Crystal	Space group	Method	Effective mass of holes in the a direction [m_e]	Hole effective mass along [001] [m_e]	m*h,b [m_e]
CrAsS	Pca21	r²SCAN	0.61	0.88	1.0